DFT results

Formula & Symmetry & Method & Cell volume per atom [A^3/atom] \\
\hline
tetragonal SrMg3GeN4 & I4_1/a, #88 & HSE06 & 13.0 \\